Calculated properties

[PBE] MgBe2N2 (space group Fddd, orthorhombic): net magnetic moment = 0.00 μB/formula unit
[r2SCAN] BaB2C4 (space group Ama2, orthorhombic): net magnetic moment = 0.00 μB/formula unit
[HSE06] Cu2InGaSe4 (space group I-4): net magnetic moment = 0.00 μB/formula unit
[r2SCAN] WRhPt (space group Imm2): net magnetic moment = 0.00 μB/formula unit
[r2SCAN] LaAu2Si2 (space group I4/mmm): net magnetic moment = 0.00 μB/formula unit
[r2SCAN+U] Cr3O4 (space group I41/amd, tetragonal) (remark: the magnetic order is undecided): net magnetic moment = 0.00 μB/formula unit
[PBEsol] NbPtCo2 (space group Amm2, orthorhombic) (remark: another spin order may be lower): net magnetic moment = 0.92 μB/formula unit
[r2SCAN+rVV10] PdOsS3 (space group P63/mmc, hexagonal): net magnetic moment = 0.00 μB/formula unit
[r2SCAN] Bi7CrRu16O48 (space group P-31m, trigonal): net magnetic moment = 0.00 μB/formula unit
[r2SCAN] Fe5Pd (space group Cmmm, orthorhombic): net magnetic moment = 14.57 μB/formula unit
[r2SCAN+rVV10] TlCuSbBr6 (space group C2, monoclinic): net magnetic moment = 0.00 μB/formula unit
[RPBE] Ni2Cu (space group I4/mmm, tetragonal) (remark: other calculations of this phase find no net moment): net magnetic moment = 1.0 μB/formula unit
[MS0] NiRhF6 (space group R-3, rhombohedral): net magnetic moment = 3.00 μB/formula unit
[BEEF-vdW] Ni2AuCu (space group P4mm, tetragonal) (remark: another spin order may be lower): net magnetic moment = 0.86 μB/formula unit
[PBEsol+U] MnNiV2O7 (space group C2) (remark: not the ground state): net magnetic moment = 7.00 μB/formula unit
[WC] Co4PdNi (space group P-6m2) (remark: another spin order may be lower): net magnetic moment = 7.69 μB/formula unit
[HSE06] B4C (space group Cm, monoclinic): net magnetic moment = 0.00 μB/formula unit
[r2SCAN] Zr2AuAl3 (space group R-3m, rhombohedral): net magnetic moment = 0.76 μB/formula unit
[PBE] Rh2Te (space group Fm-3m, cubic): net magnetic moment = 0.00 μB/formula unit
[HSE06+D3] WMo2S6 (space group Cmcm, orthorhombic): net magnetic moment = 0.00 μB/formula unit
[HSE06+D3] PbFCl-type SrClF: net magnetic moment = 0.00 μB/formula unit
[r2SCAN] HfSi2N4 (space group P-3m1, trigonal): net magnetic moment = 0.00 μB/formula unit
[r2SCAN] BaPdRhO6 (space group P312, trigonal): net magnetic moment = 0.00 μB/formula unit
[r2SCAN+rVV10] LiBeBN2 (space group Pmma, orthorhombic): net magnetic moment = 0.00 μB/formula unit